Calculated properties

| formula | space group | theory | result |
|---|---|---|---|
| FeCoPt2 | R3m, No. 160 | EAM (force field) | volume of the conventional unit cell (hexagonal axes, Z = 3) 157.3 Å³ |
| LiGaGe | F-43m, No. 216 | r²SCAN | volume of the conventional unit cell 209.8 Å³; number of formula units Z 4; volume per atom 17.48 Å³ |
| InScAl2N4 | P3m1 | LDA | volume of the conventional unit cell 98.62 Å³; number of atoms in the cell 8; volume per atom 12.33 Å³ |
| Ta2Mn3Ni | R-3m, No. 166 | GGA-PBEsol | volume of the conventional unit cell (hexagonal axes, 18 atoms) 226.6 Å³ |